Calculated properties

We ran r2SCAN+rVV10 on CsAgMnSe2 (I-4m2) and found that its net magnetic moment is 0.00 μB/atom.
When Ir2Mg3P2 (Cmcm) is calculated with r2SCAN meta-GGA, the permittivity at 633 nm (ε1) is 0.80 and the permittivity at 633 nm (ε2) is 13.
We ran HSEsol on uvarovite (Cr2Ca3Si3O12) and found that its formation energy is -3.06 eV/atom. In the lab, it shows a formation enthalpy of -6034.6 kJ/mol (uvarovite, 298 K).
When Ru2Rh4Pt3 (C2/m) is calculated with r2SCAN meta-GGA, the colour CIELAB (L*) is 91, the colour CIELAB (a*) is 0.00, the colour CIELAB (b*) is 2 and the colour CIELAB (C*) is 2.
We ran r2SCAN+U on WFeO4 (Cmmm) and found that its field gradient Vzz (Fe) is -3.83 ×10²¹ V/m², its field gradient's asymmetry (Fe) is 0.96, its field gradient Vzz (W) is 14.1 ×10²¹ V/m² and its field gradient's asymmetry (W) is 0.21.
When Sc2HoTl3Se6 (C2/m) is calculated with r2SCAN+rVV10 shifted to the HSE06 gap (remark: 4f levels left out), the calculated onset above band gap is 1.10 eV, the onset of direct absorption at 10 per μm is 2.95 eV, the direct absorption at 589 nm is 0.24 per μm and the efficiency of an ideal solar cell 0.5 μm thick by direct absorption is 8.1 %.
When PaLi2Cs2S4 (C2/m) is calculated with r2SCAN+rVV10 shifted to the HSE06 gap, the calculated onset above band gap is 0.38 eV, the onset of direct absorption at 10 per μm is 4.81 eV, the direct absorption at 589 nm is 0.36 per μm and the efficiency of an ideal solar cell 0.5 μm thick by direct absorption is 8.2 %.
We ran r2SCAN meta-GGA on Pd3Rh2Ti4 (C2/m) and found that its volume is 15.1 Å³/atom.
When Mg3VO4 (P2/c) (-3.6% biaxial strain in the (100) plane) is calculated with r2SCAN meta-GGA, the net magnetic moment is 0.00 μB/atom.
When PAt3 (R-3) is calculated with HSE06+D3(BJ), the calculated smallest direct gap is 2.231 eV.
We ran r2SCAN meta-GGA on Fe3ScSi2 (P6/mmm) and found that its largest atomic moment is 2.21 μB, its magnetisation is 0.00 T, its size of the spin polarisation at Fermi level is 0.00 % and its lead of parallel spins over the best other order is -81 meV per magnetic atom.
When Te on Sb's site in Sb2Te3 (C2/m) (site 4i at 0.24 0 0.68, in the growth that favours it most) is calculated with r2SCAN+rVV10 with HSE06 band edges, the formation energy with Fermi level at valence band top (charge +1) is 0.20 eV and the formation energy with Fermi level at valence band top (charge -1) is 0.94 eV.
When SnAuPtMg2Sb (R3m) is calculated with r2SCAN+rVV10, the density is 8.87 g/cm³, the cohesive energy is 3.91 eV/atom and the states at Fermi level is 0.38 per eV per atom.
When Sn4Ag4Y3 (Immm) is calculated with r2SCAN meta-GGA, the nearest neighbours (Ag–Sn) is 2.73 Å, the nearest neighbours (Y–Sn) is 3.20 Å and the nearest neighbours (Y–Ag) is 3.25 Å.
When IrTaSi (Pnma) is calculated with r2SCAN meta-GGA, the reflectance (450 nm) is 50 %, the reflectance (550 nm) is 51 %, the reflectance (633 nm) is 55 % and the reflectance (650 nm) is 55 %.
When S4I2O15 (P1) is calculated with HSE06 hybrid DFT, the calculated band gap is 3.74 eV.
When C12H14F3NO4SSn (P-1) is calculated with r2SCAN+rVV10, the mean Bader charge (N) is -1.33 e, the mean Bader charge (H) is 0.03 e, the mean Bader charge (Sn) is 1.44 e, the mean Bader charge (C) is 0.28 e, the mean Bader charge (O) is -1.36 e and the mean Bader charge (S) is 3.47 e.
We ran r2SCAN meta-GGA on Mn3Se2S2 (P-1) and found that its shear modulus is 26.0 GPa, its Young's modulus is 66.5 GPa, its Poisson ratio is 0.28, its density is 4.66 g/cm³, its hydrostatic bulk modulus is 45.8 GPa and its universal anisotropy index is 0.76.
When phoenicochroite (CrPb2O5) is calculated with r2SCAN meta-GGA, the bulk over shear modulus is 2.96, the longitudinal sound speed is 2.91 km/s, the transverse sound speed is 1.41 km/s, the mean sound speed is 1.58 km/s, the Debye temperature is 186 K and the minimum lattice thermal conductivity is 0.50 W/(m K).
When MnRbO2 (P-1) is calculated with r2SCAN+U and HSE06, the electronic permittivity is 3.28, the ionic permittivity is 4.64, the refractive index is 1.81, the birefringence is 0.375, the reflectance below the gap is 0.083 and the electronic polarisability is 7.09 Å³ per formula unit.
When SnNa4Te4 (P212121) is calculated with r2SCAN+rVV10 shifted to the HSE06 gap, the calculated onset above band gap is 0.35 eV, the onset of direct absorption at 10 per μm is 2.41 eV, the direct absorption at 589 nm is 1.2 per μm and the efficiency of an ideal solar cell 0.5 μm thick by direct absorption is 18.7 %.
We ran RPBE on fcc Au and found that its elastic constant C33 is 134 GPa, its elastic constant C44 is 22.2 GPa and its elastic constant C66 is 22.2 GPa. As measured, it has a C44 of 42 GPa (fcc).
When stannite-type ZnCu2GeSe4 (uniaxially strained by -1.2% along [100]) is calculated with DFT-LDA, the lowest optical phonon at the zone centre (negative if imaginary) is 60.75 cm⁻¹.
We ran mBJ on TlK2PO4 (I-42m) (remark: doubtful) and found that its hole mass (harmonic mean over directions) is 2.241 m_e.
We ran r2SCAN+rVV10 with HSE06 band edges on Br at the Se position in CsAs2Se3 (Pnma) (Wyckoff 4c, x = 0.09, y = 0.25, z = 0.59) and found that its zero phonon line (hole capture at charge 0) is 1.16 eV, its relaxation energy (hole capture at charge 0) is 0.43 eV, its mean phonon energy (hole capture at charge 0) is 13 meV, its lower bound on the Huang Rhys factor (hole capture at charge 0) is 34.2, its classical barrier to nonradiative capture (hole capture at charge 0) is 0.31 eV and its emission peak if radiative (hole capture at charge 0) is 0.73 eV.
When La3ZrN4 (Cmmm) is calculated with r2SCAN meta-GGA, the states at the Fermi level per eV per atom of its element (La 5d) is 0.29, the states at the Fermi level per eV per atom of its element (La 4f) is 0.047, the states at the Fermi level per eV per atom of its element (Zr 4d) is 0.23 and the states at the Fermi level per eV per atom of its element (N 2p) is 0.063.
When Al3C (R-3m) is calculated with r2SCAN meta-GGA, the bulk modulus is 123 GPa.
We ran r2SCAN meta-GGA on FeNbAs (Pnma) and found that its electrons per atom (filled shells, Nb 4d) is 4.5, its band centre from the Fermi level (filled shells, Nb 4d) is -3.06 eV, its electrons per atom (filled shells, Fe 3d) is 6.8, its band centre from the Fermi level (filled shells, Fe 3d) is -3.02 eV, its electrons per atom (filled shells, As 4s) is 1.4 and its band centre from the Fermi level (filled shells, As 4s) is -13.13 eV.
When PuSrK2O4 (P2/m) is calculated with r2SCAN meta-GGA, the net magnetic moment is 0.00 μB/atom.
We ran r2SCAN meta-GGA on AgCu5 (Cmmm) and found that its lowest optical phonon at the zone centre (negative if imaginary) is 118.5 cm⁻¹.
We ran r2SCAN+rVV10 on YGaSnBr6 (P42nm) and found that its nearest neighbours (Y–Br) is 2.78 Å, its nearest neighbours (Sn–Br) is 2.91 Å and its nearest neighbours (Ga–Br) is 3.00 Å.
We ran r2SCAN+rVV10 on Zn at the Co position (site 1 of 2) in C14 Laves phase Co2Ta (substitution level 1/24) (remark: doubtful: it includes the strain energy of another functional's geometry) and found that its substitution energy is 0.16 eV.